DFT results

Compound	Symmetry	Case	Theory	Remark	Result	observed
orthorhombic BaGe6	Cmcm, no. 63	-	DFT-r2SCAN	-	ρ(300 K) 42.0 micro-ohm cm	-
orthorhombic WRh2Ir	Amm2, no. 38	-	DFT-r2SCAN	-	volume-specific absorption cross-section σ_abs/V of a small sphere in H₂O (400–700 nm) 5.6 μm²/μm³; volume-specific absorption cross-section σ_abs/V of a small sphere in H₂O (700–1350 nm) 3.0 μm²/μm³	-
crystalline Ti3MoN4/a-ZrO2, interfacial oxygen 7 nm⁻²	-	-	r2SCAN with HSE06 band edges	a learned potential made the glass; doubtful	p-type barrier height 2.748 eV	-
cubic Ga3AlP4	P-43m, no. 215	P vacancy	r2SCAN with HSE06 band edges	further charges may be stable	PL FWHM (300 K, hole capture, initial charge 0) 0.38 eV	-
tetragonal Mg2VPd9	P4/mmm, no. 123	-	DFT-r2SCAN	-	incompressibility 155 GPa	-
Na2Dy2B2TeO10	P21/c	at 600 K	DFT-r2SCAN	-	lattice thermal conductivity κ_L in the a direction 1.5 W m-1 K-1; lattice thermal conductivity along [010] 1.9 W m-1 K-1; κ_L,c 2.2 W m-1 K-1	-
hexagonal Ba3MgSb2O9	P63/mmc, no. 194	W substituting for Sb	r2SCAN with HSE06 band edges	-	acceptor ionization energy (−1/0) 4.42 eV	-
HfZrB4	Immm	-	DFT-r2SCAN	-	mean atomic volume 10.1 A^3/atom	-
triclinic C11H14N3O5P	P-1, no. 2	-	r2SCAN+rVV10	-	nearest-neighbour H–O distance 0.98 Å; nearest-neighbour C–H distance 1.08 Å; nearest-neighbour spacing d(N–N) 1.14 Å; nearest-neighbour spacing d(C–C) 1.39 Å; nearest-neighbour C–O distance 1.39 Å; nearest-neighbour P–O distance 1.48 Å	-
tetragonal Ni3Cu	I4/mmm, no. 139	-	DFT-r2SCAN	-	magnetization M 0.48 μB per atom	-
orthorhombic Hf4TiMo	Amm2, no. 38	-	WC	-	DOS within ~0.2 eV of E_F 1.214 states/eV per atom	-
ZnSe	-	Sc substituting for Zn, 1 in 16	DFT-HSE06	doubtful: the moment doesn't fit the electron count, so bands are partly filled on this k-mesh	calculated maximum bandgap in the neighbourhood of the Fermi energy 2.477 eV; calculated energy of the lowest unoccupied state relative to the highest occupied state 0.000 eV; M_tot per cell 0.750 μ_B; maximum site-projected spin moment 0.521 μ_B	undoped ZnSe (F-43m): band gap = 2.69 eV
BaSeF	C2/m	-	DFT-r2SCAN	-	electronic band gap at the r2SCAN level without SOC 2.17 eV	-
tetragonal Na4IrO4	I4/m, no. 87	at 300 K	DFT-r2SCAN	-	lattice thermal conductivity κ_L 4.6 W m-1 K-1; isotopically pure κ_ph 4.6 W m-1 K-1; lattice thermal conductivity including grain-boundary scattering (100 nm grains) 3.5 W m-1 K-1; lattice thermal diffusivity 1.8 mm²/s; volumetric heat capacity at constant volume 2.61 MJ/(m³ K); heat-capacity-weighted anharmonic linewidth (% of frequency) 2.9	-
tetragonal SrS2	I4/mcm, no. 140	at 600 K	DFT-r2SCAN	-	lattice thermal conductivity along the a axis within a single 100 nm grain 1.9 W m-1 K-1; κ_L along b in a single 100 nm grain 1.9 W m-1 K-1; c-axis lattice thermal conductivity of a single 100 nm grain 1.6 W m-1 K-1	-
hexagonal Cs2RuO3	P-62c, no. 190	-	r2SCAN+rVV10 shifted to the HSE06 gap	-	long-wavelength limit of the optical refractive index n_∞ 1.78; optical dielectric constant 3.18; refractive index n (λ = 589 nm) 1.83; birefringence Δn at long wavelengths 0.133; Δn(589 nm) 0.141; Abbe number (ν_d) 25	-
triclinic Nb2MoO8	P1, no. 1	-	DFT-r2SCAN	-	ratio of bulk to shear moduli (K/G) 2.53; longitudinal sound velocity v_L 6.99 km s⁻¹; transverse sound velocity 3.56 km s⁻¹; v_m 3.99 km s⁻¹; Debye temperature 491 K; minimum lattice thermal conductivity 1.3 W m-1 K-1	-
monoclinic BaAg2GeSeS3	Cm, no. 8	n-type conduction	HSE06 + spin-orbit coupling	-	Seebeck coefficient S at T = 600 K and doping concentration 1e+18 cm⁻³ -392 μV/K; Seebeck coefficient S at T = 600 K and doping concentration 1e+19 cm⁻³ -204 μV/K; Seebeck coefficient S at T = 600 K and doping concentration 1e+20 cm⁻³ -70 μV/K	-
triclinic Ag2PbP2O7	P-1, no. 2	(01-1) face	DFT-r2SCAN	-	surface ionization energy 6.38 eV	-
orthorhombic AsNbO4	Cmc21, no. 36	-	DFT-PBEsol	-	mean atomic volume 13.0 A^3/atom	-
α-Cu(NO3)2	-	-	r2SCAN and HSE06	-	largest thickness-shear coupling k² 1.5 %; maximum clamped-film piezoelectric constant e_31,f 0.17 C/m²; highest figure of merit for piezoelectric energy harvesting 0.77 GPa	-
monoclinic Co2Fe6V3O16(PO4)	C2, no. 5	-	r2SCAN+U	-	D_calc 4.17 g/cm^3; E_compound − E_competing phases 43 meV atom⁻¹	-
A-La2O3	-	La vacancy complexed with Zr substituting for La	DFT-HSE06	the host may rearrange around Zr_La–v_La(-4); Zr_La–v_La(-4) may not be converged; shallow levels aren't counted	lowest charge at which the defect is stable -4 e	-
tetragonal Na2CeYF8	I-4m2, no. 119	-	r2SCAN+U	-	magnetization M 0.08 μB per atom	-